Computed values

K2(N3)Cl [R-3m] was studied in r2SCAN+rVV10, where its net magnetic moment equals 0.0 μB/atom.
D022 NbNi3 was studied in PET-OMAD-S (machine-learned potential) (remark: without LO-TO splitting), where its highest zone-center phonon frequency equals 240 cm-1.